Calculated properties

FeSi-type AlPt
functional: optB88-vdW
volume of the unit cell (8 atoms): 118.9 Å³

lithium chromium oxide [C2/m]
functional: PBEsol
volume of the unit cell (8 atoms): 67.77 Å³
volume per atom: 8.471 Å³

2H-copper indium oxide
functional: PBE+D3
volume of the unit cell: 113.2 Å³
number of formula units Z: 2
volume per atom: 14.15 Å³

Ba3MnRu2O9 [R-3m]
functional: r2SCAN+U
volume of the unit cell (hexagonal axes): 617.4 Å³
number of formula units Z: 3

C2Ge3Mo4SiSr2 [I4mm]
functional: r2SCAN+SOC
volume of the unit cell: 409.4 Å³
number of formula units Z: 2

S5SbSc6 [C2/m]
functional: r2SCAN
volume of the unit cell (24 atoms): 455.0 Å³
volume per atom: 18.96 Å³

P2Sc3Te [P6_3/mmc]
functional: r2SCAN
volume of the unit cell (12 atoms): 249.1 Å³

CN2Zr3 [P6_3/mmc]
functional: r2SCAN
volume of the unit cell: 148.7 Å³
number of atoms in the cell: 12

Cd4ZnSe5 [I-4]
functional: r2SCAN
volume of the unit cell (20 atoms): 550.6 Å³

Mg2Cd4S5Se [P3m1]
functional: PET-OMat-S (machine-learned potential)
volume of the unit cell: 309.1 Å³
number of formula units Z: 1

NbTiMo2 [Fm-3m]
functional: PET-MAD-S 1.6 (machine-learned potential)
volume of the unit cell: 264.0 Å³
number of atoms in the cell: 16
volume per atom: 16.50 Å³

O8PbSi2Zr [P2/c]
functional: r2SCAN+rVV10
volume of the unit cell: 268.8 Å³
number of formula units Z: 2

Ga5NP4 [Imm2]
functional: r2SCAN
volume of the unit cell: 364.2 Å³
number of formula units Z: 2

Pt3Se4S4 [R3]
functional: HSE06
volume of the unit cell (hexagonal axes): 649.6 Å³
number of atoms in the cell: 33

Co2NiPd6 [Fmmm]
functional: EAM (force field)
volume of the unit cell: 493.3 Å³
number of atoms in the cell: 36

Bi2SSeTe [Pm]
functional: PET-OMat-S+D3(BJ) (machine-learned potential)
volume of the unit cell: 291.9 Å³
number of atoms in the cell: 10

half-Heusler MnNiSb
functional: HSE06
volume of the unit cell (Z = 4): 208.6 Å³

F2Ga2MgN2 [F-43m]
functional: SevenNet-0 (machine-learned potential)
volume of the unit cell (56 atoms): 711.8 Å³

scandium monofluoride [R-3m]
functional: r2SCAN
volume of the unit cell (hexagonal axes): 84.84 Å³
number of formula units Z: 3

Nb2O12Sr4TiW [I4/mmm]
functional: r2SCAN
volume of the unit cell: 509.6 Å³
number of formula units Z: 2

AsKTi [P4/nmm]
functional: r2SCAN+rVV10
volume of the unit cell (Z = 2): 149.7 Å³
volume per atom: 24.95 Å³

Sc4Se3Si [I4/mmm]
functional: PET-OMAD-S (machine-learned potential)
volume of the unit cell (16 atoms): 315.1 Å³
volume per atom: 19.70 Å³

H2Mg7O16Si4 [C2]
functional: LDA
volume of the unit cell (Z = 2): 522.0 Å³

Au2Li4SiSn [R3m]
functional: PBEsol
volume of the unit cell (hexagonal axes): 362.7 Å³
number of formula units Z: 3

Cu2O10Se2Tl [C2/m]
functional: LDA
volume of the unit cell (Z = 2): 398.2 Å³

Be8HfTa3 [Fmmm]
functional: SCAN+rVV10
volume of the unit cell: 555.4 Å³
number of atoms in the cell: 48

CuMnSi4V10 [I-42m]
functional: PBEsol
volume of the unit cell (32 atoms): 393.8 Å³

BiKSr [P4/nmm]
functional: r2SCAN
volume of the unit cell (6 atoms): 276.7 Å³

Ag4S5Se3Si2Zn2 [P1]
functional: r2SCAN
volume of the unit cell: 353.1 Å³
number of formula units Z: 1

FeGa3Rh4 [P4/mmm]
functional: r2SCAN
volume of the unit cell: 107.6 Å³
number of formula units Z: 1

V3Mn2Co [P4/mmm]
functional: PBEsol
volume of the unit cell: 68.91 Å³
number of formula units Z: 1

In2Sb2Te3 [R-3m]
functional: rev-vdW-DF2
volume of the unit cell (hexagonal axes): 651.4 Å³
number of formula units Z: 3